Q: What does PET-OMat-S (machine-learned potential) give for Fe4Pt2Pd3 (C2/m)?
A: The conventional cell volume (18 atoms) is 253.8 Å³.

Task: estimate the r2SCAN+U result for BaFeO₅Sr₂ (Immm, no. 71).
Answer: conventional cell volume (18 atoms) 267.8 Å³

Q: What does PBEsol give for BiLi₂SbSe₄ (P2/m, no. 10)?
A: The conventional cell volume is 183.2 Å³ and the number of atoms in the cell is 8.

Q: What does PBEsol give for CaGe₂Pd₂ (I4/mmm, no. 139)?
A: The conventional cell volume (10 atoms) is 184.2 Å³ and the volume per atom is 18.42 Å³.

Q: What does SevenNet-0 (machine-learned potential) give for C₃Ga₄ (R3̄m, no. 166)?
A: The conventional cell volume (hexagonal axes, 21 atoms) is 271.4 Å³.

Q: What does r2SCAN give for AlTa2O6 (P42/mnm)?
A: The conventional cell volume is 192.6 Å³ and the number of formula units Z is 2.

Q: What does HISS give for AuSn (Pnma, no. 62)?
A: The conventional cell volume is 172.4 Å³ and the number of formula units Z is 4.

Q: What does r2SCAN give for ThIrP (I41md)?
A: The conventional cell volume (12 atoms) is 240.6 Å³.